formula  symmetry  case  theory  remark  result  measured
monoclinic Sn$_2$Ti$_8$Sb  C2/m  -  r2SCAN meta-GGA  -  energy above hull 47 meV/atom; cohesive energy 4.58 eV/atom; states at Fermi level 0.56 per eV per atom; unenhanced Sommerfeld coefficient 14.5 mJ/(mol K²); density 6.12 g/cm³; formation energy with spin-orbit coupling -0.353 eV/atom  -
monoclinic Ga$_3$Fe$_2$La$_3$  C2/m  -  r2SCAN meta-GGA  -  energy above hull 170 meV/atom; cohesive energy 4.05 eV/atom; states at Fermi level 0.58 per eV per atom; unenhanced Sommerfeld coefficient 10.96 mJ/(mol K²); density 6.65 g/cm³  -
rhombohedral ScInO$_3$  R3c  -  PET-OMAD-S (machine-learned potential)  -  entropy at 298.15 K 97.65 J/(mol K)  -
tetragonal Sn$_2$PtFeNb$_2$  I-42d  -  r2SCAN meta-GGA  -  vibrational entropy (50 K) 15.0 J/(mol K); vibrational entropy (100 K) 57.6 J/(mol K); vibrational entropy (200 K) 135.6 J/(mol K); vibrational entropy (298 K) 189.6 J/(mol K); vibrational entropy (600 K) 290.4 J/(mol K); vibrational entropy (1000 K) 366.0 J/(mol K)  -
tetragonal europium titanium oxide (EuTiO$_3$)  I4/mcm  -  r2SCAN meta-GGA  -  energy above hull 0.0 meV/atom; cohesive energy 6.54 eV/atom; states at Fermi level 0.26 per eV per atom; unenhanced Sommerfeld coefficient 3.05 mJ/(mol K²); density 6.98 g/cm³  EuTiO3 (perovskite type, Pm-3m): density = 6.952 g/cm³ (X-ray cell volume)
orthorhombic Ru$_4$Co$_2$Ge$_2$Si  Amm2  -  PBEsol+DMFT  -  electronic heat capacity coefficient γ 68.310 mJ/(mol K²)  -
orthorhombic AgNiIr$_2$Co$_2$  Amm2  -  PBEsol+DMFT  -  electronic heat capacity coefficient γ 48.060 mJ/(mol K²)  -
hexagonal Rh$_3$CaSi$_2$  P6/mmm  -  r2SCAN meta-GGA  -  energy above hull 36 meV/atom; cohesive energy 5.58 eV/atom; states at Fermi level 0.32 per eV per atom; unenhanced Sommerfeld coefficient 4.56 mJ/(mol K²); density 6.97 g/cm³  -
Sr2SbF  Cmcm  -  PET-MAD, harmonic, at constant volume, on a structure that the potential relaxed and DFT didn't  -  harmonic heat capacity at 298 K by a learned potential 95.2 J/(mol K)  -
Si$_{0.73}$Ca$_{0.27}$O$_{1.73}$ glass  -  -  r2SCAN+rVV10  a learned potential made the glass  vibrational entropy at 300 K 1.89 k_B per atom; zero-point energy 94.6 meV/atom  -
Tl3BiPu3Se8  R-3m  -  r2SCAN+rVV10  -  energy above hull 29 meV/atom; cohesive energy 4.00 eV/atom; states at Fermi level 0.74 per eV per atom; unenhanced Sommerfeld coefficient 26.2 mJ/(mol K²); density 7.80 g/cm³; formation energy with spin-orbit coupling -1.129 eV/atom  -
Ti2VCuN  P4/mmm  -  r2SCAN meta-GGA  -  energy above hull 65 meV/atom; cohesive energy 5.36 eV/atom; states at Fermi level 0.52 per eV per atom; unenhanced Sommerfeld coefficient 6.10 mJ/(mol K²); density 5.76 g/cm³  -
tetragonal SnInPd$_6$  P4/mmm  -  r2SCAN meta-GGA  -  energy above hull 17 meV/atom; cohesive energy 4.27 eV/atom; states at Fermi level 0.63 per eV per atom; unenhanced Sommerfeld coefficient 11.84 mJ/(mol K²); density 11.31 g/cm³; formation energy with spin-orbit coupling -0.480 eV/atom  -
orthorhombic MoGd$_3$O$_7$  P2$_1$2$_1$2$_1$  -  r2SCAN+U  -  vibrational entropy (50 K) 20 J/(mol K); vibrational entropy (100 K) 68 J/(mol K); vibrational entropy (200 K) 166 J/(mol K); vibrational entropy (298 K) 246 J/(mol K); vibrational entropy (600 K) 416 J/(mol K); vibrational entropy (1000 K) 550 J/(mol K)  -
rhombohedral Pd$_2$IrSc$_4$  R-3m  -  r2SCAN meta-GGA  -  energy above hull 51 meV/atom; cohesive energy 5.33 eV/atom; states at Fermi level 0.37 per eV per atom; unenhanced Sommerfeld coefficient 6.16 mJ/(mol K²); density 7.14 g/cm³; formation energy with spin-orbit coupling -0.838 eV/atom  -
orthorhombic UNiCsS$_3$  Cmcm  -  r2SCAN+rVV10  -  energy above hull 0.0 meV/atom; cohesive energy 4.97 eV/atom; states at Fermi level 0.27 per eV per atom; unenhanced Sommerfeld coefficient 3.78 mJ/(mol K²); density 5.80 g/cm³; formation energy with spin-orbit coupling -1.494 eV/atom  -
Rb2Pd3S4  Fmmm  -  r2SCAN meta-GGA  -  vibrational entropy (50 K) 56.7 J/(mol K); vibrational entropy (100 K) 131.4 J/(mol K); vibrational entropy (200 K) 246.6 J/(mol K); vibrational entropy (298 K) 326.7 J/(mol K); vibrational entropy (600 K) 477.9 J/(mol K); vibrational entropy (1000 K) 590.4 J/(mol K)  -
pyrite-type MgSe$_2$  -  -  PET-OMAD-S (machine-learned potential)  -  lowest optical phonon at the zone centre (negative if imaginary) 66.91 cm⁻¹; mean linear thermal expansion coefficient at 300 K 13.54 10⁻⁶/K; mean Grüneisen parameter at 300 K 1.180; heat capacity at constant pressure at 300 K 71.25 J/(mol K); entropy at 298.15 K 103.53 J/(mol K)  -
cubic ordered CaIn$_{0.5}$Al$_{0.5}$  Fm-3m  -  r2SCAN meta-GGA  -  energy above hull 72 meV/atom; cohesive energy 2.93 eV/atom; states at Fermi level 0.44 per eV per atom; unenhanced Sommerfeld coefficient 2.10 mJ/(mol K²); density 3.42 g/cm³  -
hexagonal SnIrPu  P-62m  -  r2SCAN meta-GGA  -  energy above hull 0.0 meV/atom; cohesive energy 5.30 eV/atom; states at Fermi level 0.70 per eV per atom; unenhanced Sommerfeld coefficient 4.95 mJ/(mol K²); density 14.32 g/cm³; formation energy with spin-orbit coupling -0.767 eV/atom  -
hexagonal Bi$_3$La$_3$Ca$_2$  P6$_3$/mcm  -  r2SCAN+rVV10  -  energy above hull 56 meV/atom; cohesive energy 4.07 eV/atom; states at Fermi level 0.36 per eV per atom; unenhanced Sommerfeld coefficient 6.88 mJ/(mol K²); density 7.06 g/cm³; formation energy with spin-orbit coupling -0.956 eV/atom  -
orthorhombic ordered MgIn$_{1.5}$Ga$_{0.5}$  Pmm2  -  r2SCAN meta-GGA  -  energy above hull 73 meV/atom; cohesive energy 2.30 eV/atom; states at Fermi level 0.42 per eV per atom; unenhanced Sommerfeld coefficient 2.94 mJ/(mol K²); density 5.57 g/cm³  -
orthorhombic EuSeO$_3$Cl  Pnma  -  r2SCAN meta-GGA  -  vibrational entropy (50 K) 23.4 J/(mol K); vibrational entropy (100 K) 62.4 J/(mol K); vibrational entropy (200 K) 124.8 J/(mol K); vibrational entropy (298 K) 170.4 J/(mol K); vibrational entropy (600 K) 263.4 J/(mol K); vibrational entropy (1000 K) 337.2 J/(mol K)  -
rhombohedral Cd$_2$Ni$_3$Y$_3$N$_2$  R-3m  cell parameters taken from Y$_3$Ni$_3$Zn$_2$N$_2$  PBEsol+DMFT  -  electronic heat capacity coefficient γ 13.03 mJ/(mol K²)  -